First-principles data

We ran HSE12 on Ru8Cu in I4/mmm and found that its conventional cell volume is 235.7 Å³, its number of atoms in the cell is 18 and its volume per atom is 13.10 Å³.
We ran r²SCAN+rVV10 on orthorhombic Sb2S3 and found that its cell volume is 494.2 Å³ and its number of formula units Z is 4.
When B2 NiAl in Pm-3m is calculated with DFT (PBE), the unit cell volume is 24.24 Å³ and the number of atoms in the cell is 2.
When cubic CaMg5 in F-43m is calculated with r2SCAN meta-GGA, the unit-cell volume is 618.5 Å³ and the number of atoms in the cell is 24.
When orthorhombic FeAuO3 in Pnma is calculated with r²SCAN+U, the cell volume V (20 atoms) is 232.8 Å³.
We ran PET-OMat-S (machine-learned potential) on PbSi2 in P3m1 and found that its unit cell volume (Z = 2) is 162.3 Å³.
We ran DFT (PBEsol) on hexagonal Ta3V3SiGe2 in P-62m and found that its unit cell volume (9 atoms) is 132.6 Å³.
When tetragonal TlNiCoS2 in I-4m2 is calculated with r2SCAN meta-GGA, the conventional cell volume (10 atoms) is 184.8 Å³ and the volume per atom is 18.48 Å³.
When Au4Sn2BiSb in Fmmm is calculated with PET-MAD-S 1.6 (machine-learned potential), the conventional cell volume is 765.1 Å³ and the number of atoms in the cell is 32.
When monoclinic CaNi3Sb2 in C2/m is calculated with r2SCAN meta-GGA, the volume of the unit cell is 637.2 Å³, the number of formula units Z is 6 and the volume per atom is 17.70 Å³.
We ran r2SCAN meta-GGA on orthorhombic ZrCoGe in Pnma and found that its volume of the unit cell is 187.3 Å³ and its number of atoms in the cell is 12.
When orthorhombic Nb2CN in Imm2 is calculated with r2SCAN meta-GGA, the unit cell volume is 89.41 Å³ and the number of formula units Z is 2.